DFT results

Task: estimate the r²SCAN+rVV10 result for Ba5YSe6 in C2/m, no. 12.
Answer: mean Bader basin volume (Ba) 28.4 Å³, mean Bader basin volume (Y) 16.8 Å³ and mean Bader basin volume (Se) 40.2 Å³

Task: estimate the r²SCAN+rVV10 result for Tl2ThI4Br2 in C2/m, no. 12.
Answer: mean Bader basin volume (Tl) 35.7 Å³, mean Bader basin volume (Th) 22.0 Å³, mean Bader basin volume (I) 48.0 Å³ and mean Bader basin volume (Br) 40.2 Å³

Q: What does r2SCAN give for ScZr2NbZn8 in R3m, no. 160?
A: The mean Bader basin volume (Sc) is 12.1 Å³, the mean Bader basin volume (Zr) is 16.5 Å³, the mean Bader basin volume (Nb) is 18.9 Å³ and the mean Bader basin volume (Zn) is 16.1 Å³.

Task: estimate the r2SCAN result for Tm2CoIn8 in P4/mmm.
Answer: mean Bader basin volume (Tm) 17.2 Å³, mean Bader basin volume (Co) 15.7 Å³ and mean Bader basin volume (In) 24.6 Å³

Q: What does r2SCAN give for EuRh2P2 in I4/mmm, no. 139?
A: The mean Bader basin volume (Eu) is 16.7 Å³, the mean Bader basin volume (Rh) is 16.0 Å³ and the mean Bader basin volume (P) is 15.6 Å³.

Task: estimate the r2SCAN result for TiV2N in P4/nmm.
Answer: mean Bader basin volume (Ti) 8.7 Å³, mean Bader basin volume (V) 13.6 Å³ and mean Bader basin volume (N) 11.1 Å³

Task: estimate the r2SCAN result for NbPd5As in P4/mmm.
Answer: mean Bader basin volume (Nb) 13.1 Å³, mean Bader basin volume (Pd) 16.7 Å³ and mean Bader basin volume (As) 15.6 Å³

Q: What does r2SCAN give for Ag3Au5 in P-1, no. 2?
A: The mean Bader basin volume (Ag) is 15.7 Å³ and the mean Bader basin volume (Au) is 18.5 Å³.